Simulation summary

1. IrIn3 (space group No. 62), evaluated at temperature T = 600 K: r2SCAN (remark: metallic, and in good metals electrons carry most of the heat; the lattice part leaves out scattering by electrons, so may be too high) lattice thermal conductivity (κl) along [100] 1.1 W/m·K, b-direction phonon thermal conductivity kph 1.3 W/m·K, lattice part of the thermal conductivity along c 0.97 W/m·K
2. Ni5Cu7 (space group No. 156), under biaxial strain of +2.4% in the (0001) plane: PBEsol net magnetization 0.15 μB/atom
3. CuH (space group P63mc): r2SCAN average phonon frequency of the Cu atoms 104 cm⁻¹, average phonon frequency of the H atoms 1098 cm⁻¹
4. Pr2(HPO3)3·H2O (space group P21/c), S on O's site, site 4e at 0.19 0.67 0.64: r2SCAN with HSE06 band edges (remark: further charges may be stable; 4f levels left out) (2+/0) defect level above the top of the valence band 1.27 eV, (2+/0) defect level below the bottom of the conduction band 6.16 eV